Simulation summary

1. Tl2MoO6 (I-42m, No. 121): r²SCAN+U density 7.90 g/cm³, energy above competing phases 52 meV/atom
2. Rb3LiBe4As4 (Cm, No. 8): r²SCAN+rVV10 density 3.35 g/cm³, energy above competing phases 56 meV/atom, cohesive energy 3.16 eV/atom
3. EuMg2SbO6 (R3, No. 146): DFT-r2SCAN density 5.86 g/cm³, energy above competing phases 70 meV/atom, cohesive energy 5.06 eV/atom
4. SrGaSiH (P3m1): DFT-r2SCAN density 4.13 g/cm³, energy above competing phases -19 meV/atom, cohesive energy 3.42 eV/atom
5. Li2GeVO5 (P4/nmm, No. 129): r²SCAN+U density 3.78 g/cm³, energy above competing phases 0 meV/atom
6. MgMnB4 (Cmmm, No. 65): DFT-r2SCAN density 3.90 g/cm³, energy above competing phases 7 meV/atom, cohesive energy 5.24 eV/atom, states at Fermi level 0.09 per eV per atom
7. Na3BO3 (P63/m, No. 176): DFT-r2SCAN density 2.51 g/cm³, energy above competing phases 30 meV/atom, cohesive energy 4.68 eV/atom
8. PN2 (Pa-3): DFT-PBE density 3.64 g/cm³, energy above competing phases 1011 meV/atom, cohesive energy 3.90 eV/atom, states at Fermi level 0.24 per eV per atom
9. Bi2NiMnO6 (R-3, No. 148): r²SCAN+U density 8.83 g/cm³, energy above competing phases 46 meV/atom
10. Be8Se5S3 (I-4m2): DFT-PBEsol density 3.685 g/cm³, mean distance to the nearest neighbour 2.145 Å, lattice constant a 7.107 Å, lattice constant c 10.05 Å, mean distance from Se to its 4 nearest neighbours 2.206 Å, mean distance from S to its 4 nearest neighbours 2.127 Å
11. Rh2ZrIn (Fm-3m, No. 225), non-spin-polarized: DFT-r2SCAN density 10.10 g/cm³, cohesive energy 5.57 eV/atom, states at Fermi level 0.98 per eV per atom
12. ScPtZn (Cmcm, No. 63): DFT-r2SCAN density 9.88 g/cm³, cohesive energy 4.74 eV/atom, states at Fermi level 0.44 per eV per atom